First-principles data

* CuSn2Sb3 (Cm): DFT-PBEsol unit cell volume (24 atoms) 744.5 Å³
* cubic CaS4Sr3 (Pm-3m): DFT-HSE06 unit cell volume 211.8 Å³, number of formula units Z 1